- AsO₅Sb (P2₁2₁2₁), N substituting for O, under growth conditions most conducive to the defect, on the 4a site at (0.19, 0.02, 0.81): r2SCAN with HSE06 band edges (remark: further charges may be stable) defect formation energy at mid-gap 4.01 eV
- monoclinic silicon monoarsenide, C substituting for As, Wyckoff position 4i (0.33, 0, 0.33), at the chemical potential limit that most favours the defect: r2SCAN+rVV10 with HSE06 band edges defect formation energy at mid-gap 1.82 eV
- La2MgNiO6 (R-3), Zr on La's site, in the growth that favours it most: r2SCAN with HSE06 band edges (remark: further charges may be stable) defect formation energy at mid-gap 1.79 eV
- Ba₄S₃Se (Cmmm), Se-on-S antisite, at (0.25, 0.25, 0), Wyckoff 4e, for the growth condition that minimizes the defect's E_f: r2SCAN+rVV10 with HSE06 band edges defect formation energy at mid-gap 0.19 eV
- HfMg₂O₄ (C2/m), Dy substituting for Mg, under the most favorable growth conditions for the defect: r2SCAN with HSE06 band edges (remark: further charges may be stable) defect formation energy at mid-gap -0.40 eV
- BiGaPt₂Zr₂ (I4̄2d), N substituting for Bi, under the most favorable growth conditions for the defect: r2SCAN with HSE06 band edges defect formation energy at mid-gap 5.58 eV
- ferroelectric LiTaO3 (R3c), Mo on Li's site, in the growth that favours it most: r2SCAN with HSE06 band edges (remark: further charges may be stable) defect formation energy at mid-gap -1.39 eV
- double perovskite strontium yttrium tantalate, Pr substituting for Y, under the most favorable growth conditions for the defect: r2SCAN with HSE06 band edges (remark: further charges may be stable) defect formation energy at mid-gap 0.19 eV
- InO₃Sc (R3̄), N substituting for O, under the most favorable growth conditions for the defect: r2SCAN with HSE06 band edges (remark: further charges may be stable) defect formation energy at mid-gap 3.01 eV
- AsCdPSn (I2₁2₁2₁), Sb substituting for Sn, under the most favorable growth conditions for the defect: r2SCAN+rVV10 with HSE06 band edges defect formation energy at mid-gap 0.71 eV
- Ca₉CdO₁₀ (C2/m), F substituting for O, Wyckoff position 8j (0.25, 0.1, 0.25), chemical potential limit giving the lowest defect formation energy: r2SCAN with HSE06 band edges defect formation energy at mid-gap 0.55 eV
- Rb₂(C₆HO₄Cl₂)₂(C₆H₂O₄Cl₂)·6H₂O (P1̄), N substituting for O, 2i, frac. coords. 0.11 0.37 0.54, atomic μ fixed by the host's decomposition phases: r2SCAN+rVV10 with HSE06 band edges (remark: further charges may be stable) defect formation energy at mid-gap 1.36 eV
- chalcopyrite BCuS₂, Cu vacancy defect, under the most favorable growth conditions for the defect: r2SCAN with HSE06 band edges defect formation energy at mid-gap -0.47 eV
- Bi₄BrNbO₈ (Pbcn), O vacancy defect, 8d site (0.09, 0.43, 0.81), growth conditions most favorable to the defect: r2SCAN with HSE06 band edges (remark: further charges may be stable; By its imaginary polar vibration the perfect crystal would distort at 0 K, and these numbers are for the undistorted form) defect formation energy at mid-gap -1.13 eV
- Ba₂BiMgSb (Cmc2₁), Ba-on-Mg antisite, under the most favorable growth conditions for the defect: r2SCAN+rVV10 with HSE06 band edges defect formation energy at mid-gap 1.14 eV
- In₄O₁₂Sn₃ (P1), Al substituting for Sn, under growth conditions most conducive to the defect, on the 1a site at (0.4, 0.69, 0.86): r2SCAN with HSE06 band edges defect formation energy at mid-gap 1.93 eV
- Y4Si2O7S3 (I41/amd), O vacancy, site 32i at 0.12 0.11 0.04, in the growth that favours it most: r2SCAN with HSE06 band edges (remark: further charges may be stable) defect formation energy at mid-gap 1.16 eV
- Ag₂GeHgS₂Te₂ (C2), N substituting for Te, under the most favorable growth conditions for the defect: r2SCAN+rVV10 with HSE06 band edges defect formation energy at mid-gap 3.19 eV
- Cd4ZnS5 (R3m), F on S's site, site 3a at 0 0 0.65, in the growth that favours it most: r2SCAN with HSE06 band edges (remark: further charges may be stable) defect formation energy at mid-gap 0.37 eV
- In₂O₉Sc₄ (P3̄c1), O self-interstitial, under the most favorable growth conditions for the defect: r2SCAN with HSE06 band edges defect formation energy at mid-gap 2.40 eV
- orthorhombic calcium titanium trioxide, F substituting for O, 4c position, (x, y, z) = (0.48, 0.25, 0.58), growth chemical potentials minimizing the defect's E_form: r2SCAN with HSE06 band edges (remark: further charges may be stable; By its imaginary polar vibration the perfect crystal would distort at 0 K, and these numbers are for the undistorted form) defect formation energy at mid-gap -1.58 eV
- SrSeO4 (P21/c), Ba on Sr's site, in equilibrium with the phases into which the crystal would decompose: r2SCAN with HSE06 band edges (remark: further charges may be stable) defect formation energy at mid-gap 0.35 eV
- BaGeF₆ (barium fluorogermanate) (R3̄m), F self-interstitial, under the most favorable growth conditions for the defect: r2SCAN with HSE06 band edges defect formation energy at mid-gap 1.45 eV
- Y(CN2)F (P21/m), Mg on Y's site, in equilibrium with the phases into which the crystal would decompose: r2SCAN with HSE06 band edges (remark: further charges may be stable) defect formation energy at mid-gap 2.02 eV